Within r²SCAN, cobalt monohydride (CoH) (Fm-3m, #225) is found to have a calculated least direct gap of 0.22 eV.
Within r²SCAN, BiAcOS2 (P4/nmm, #129) is found to have a nearest neighbours (Ac–O) of 2.45 Å and a nearest neighbours (Bi–S) of 2.49 Å.
RbH4Cl (Pmmn, #59) was studied in r²SCAN shifted to the HSE06 gap, where its refractive index at 589 nm (along a) equals 1.48, its refractive index at 589 nm (along b) equals 1.50 and its refractive index at 589 nm (along c) equals 1.52.
Within r²SCAN+rVV10, Ag3C2O6 (P-1, #2) is found to have a distance to the next valence band of its spin of 0.47 eV.
Ta2O7N (P4mm, #99) was studied in r²SCAN+rVV10, where its calculated band gap equals 0.00 eV.
A 2D slab of MgGe12 was studied in r²SCAN, where its work function equals 4.46 eV.
Within HSE06, a (011) slab of lanthanum yttrium oxide (LaYO3) (Ibca, #73) (top layer O, then Y, from the bulk band edges) is found to have a surface ionization energy of 5.43 eV.
In5AuCa (P4/mmm, #123) was studied in r²SCAN, where its resistivity times mean free path along worst axis equals 16.6 ×10⁻¹⁶ Ω m².
PtPdMg2 (I4/mmm, #139) was studied in r²SCAN, where its field gradient Vzz (Mg) equals -0.48 ×10²¹ V/m², its field gradient's asymmetry (Mg) equals 0.00, its quadrupole coupling size (Mg) equals 2.32 MHz, its highest NQR line (Mg) equals 0.696 MHz, its field gradient Vzz (Pd) equals 4.75 ×10²¹ V/m² and its field gradient's asymmetry (Pd) equals 0.00.
amorphous La52Nb48 oxide was studied in r²SCAN+rVV10 (remark: a learned potential made the glass), where its mean Born charge (La) equals 4.35 e, its mean Born charge (Nb) equals 5.49 e and its mean Born charge (O) equals -2.47 e.
Within r²SCAN+rVV10, amorphous Ge27S73 (remark: a learned potential made the glass) is found to have a density of 2.47 g/cm³.
Within r²SCAN, a (110) slab of NiMg4 (I4/m, #87) (top layer Mg, then Mg and Ni) is found to have a surface energy of 0.75 J/m².
Sn2CaRb3Cl9 (P-3m1, #164) was studied in r²SCAN+rVV10 shifted to the HSE06 gap, where its refractive index at long wavelengths equals 1.87, its electronic permittivity equals 3.48, its refractive index at 589 nm equals 1.96, its birefringence at long wavelengths equals 0.000, its birefringence at 589 nm equals 0.003 and its Abbe number equals 10.
Within r²SCAN, AuPd2Er5 (Pnma, #62) (remark: 4f moments left out) is found to have a net magnetic moment of 0.00 μB per atom.
Fd-3m Ge(110) on F-43m ZnSe(110) was studied in r²SCAN+rVV10 with HSE06 band edges, where its valence offset (film less substrate) equals 1.55 eV. Experimentally, the interface of Ge with ZnSe has a valence band offset of 1.4 eV (in size, average value, amorphous and crystalline Ge, photoemission).
MnAlO(PO4) (P21/c) (at 300 K) was studied in r²SCAN+U, where its lattice thermal conductivity within one 100 nm grain (a) equals 3.0 W/(m K), its lattice thermal conductivity within one 100 nm grain (b) equals 3.2 W/(m K) and its lattice thermal conductivity within one 100 nm grain (c) equals 4.2 W/(m K).
Within r²SCAN, TiCdTeO6 (P-31c, #163) is found to have an energy above hull of 0.0 meV/atom, a cohesive energy of 4.70 eV/atom, a density of 5.75 g/cm³ and a formation energy with spin-orbit coupling of -1.907 eV/atom.
FeO4 (I-42m, #121) (at a pressure of 6 GPa) was studied in rVV10, where its volume equals 11.1 Å³ per atom.
Within r²SCAN, La6IrIn2 (P-62m) is found to have a mean Bader charge (La) of 0.91 e, a mean Bader charge (Ir) of -2.22 e and a mean Bader charge (In) of -1.62 e.
Within r²SCAN, BaMg2PtAl (P4/mmm) is found to have a net magnetic moment of 0.18 μB per atom.
Sn3CdRh2 (Fmmm, #69) was studied in mBEEF, where its volume equals 20.9 Å³ per atom.
RbNiAsCl6 (P312) was studied in r²SCAN+U+rVV10, where its mean electron effective mass equals 23.00 electron masses.
perovskite gadolinium indate was studied in HSE06, where its calculated band gap equals 4.22 eV.
Within r²SCAN, Zn3Au9Y (C2/m, #12) is found to have a mean Bader charge (Y) of 1.93 e, a mean Bader charge (Au) of -0.41 e and a mean Bader charge (Zn) of 0.58 e.